Calculations on monolayer BiOI on a VS2 electrode with r2SCAN+rVV10 yield an unrelaxed W_sep of 0.264 J/m2, an interfacial separation d_int of 3.38 Å and a work function Φ of the contact of 5.67 eV.
With r2SCAN+rVV10, we obtain for monolayer MoSi2N4 on a Ru(0001) electrode an unrelaxed W_sep of 0.503 J/m2, an interfacial separation d_int of 3.10 Å, a work function Φ of the contact of 5.00 eV and a VL shift on addition of the two-dimensional layer of -1.18 eV.
With r2SCAN+rVV10, we obtain for monolayer HfSe2 on a Ru(10-11) electrode (remark: the sheet didn't stay whole) an unrelaxed W_sep of 2.20 J/m2, an interfacial separation d_int of 2.04 Å, a work function Φ of the contact of 4.99 eV and a VL shift on addition of the two-dimensional layer of -0.0715 eV.
Calculations on monolayer HfS2 on PdBi2 with r2SCAN+rVV10 yield an unrelaxed W_sep of 0.412 J/m2, an interfacial separation d_int of 3.25 Å, a work function Φ of the contact of 3.80 eV and a VL shift on addition of the two-dimensional layer of 1.28 eV.
With r2SCAN+rVV10, we obtain for monolayer MoSSe (S side down) on Sb(01-12) an unrelaxed W_sep of 0.365 J/m2 and a work function Φ of the contact of 4.325 eV.
Calculations on monolayer ZrNCl on a Co(0001) electrode with r2SCAN+rVV10 yield an unrelaxed W_sep of 0.338 J/m2, an interfacial separation d_int of 3.29 Å, a work function Φ of the contact of 5.22 eV and a VL shift on addition of the two-dimensional layer of -0.428 eV.
Calculations on monolayer InSe on a RhTe2 electrode with r2SCAN+rVV10 yield an unrelaxed W_sep of 0.304 J/m2, an interfacial separation d_int of 3.254 Å, a work function Φ of the contact of 5.156 eV and a VL shift on addition of the two-dimensional layer of -0.244 eV.
With r2SCAN+rVV10, we obtain for monolayer SnSe2 on a TiN(110) electrode (remark: the sheet didn't stay whole) an unrelaxed W_sep of 4.26 J/m2, an interfacial separation d_int of 2.38 Å, a work function Φ of the contact of 3.08 eV and a VL shift on addition of the two-dimensional layer of 2.01 eV.